DFT results

Cs₄AgAuSb₂ in C2/m / DFT-HSE06 / calculated direct band gap: 1.76 eV / calculated Eg (with SOC): 1.63 eV / calculated lowest direct bandgap including spin-orbit interaction: 1.72 eV
pyroxene CaZnGe₂O₆ / DFT-HSE06 / calculated direct band gap: 4.65 eV / calculated Eg (with SOC): 4.50 eV